At the BEEF-vdW level, a neutral In vacancy defect in Mg5Rh4In in P4/mmm (40-atom cell) shows a D(E) averaged from about 0.4 eV below to about 0.4 eV above EF of 0.555 states/eV per atom.